Simulation summary

## cubic Sr2NiTaO6 (#225)
DFT-HSE06 results
calculated spin-resolved band gap (one channel): 4.48 eV

## Pb2NH (P-3m1)
vdW-DF2 results
heat of formation: 0.42 eV/atom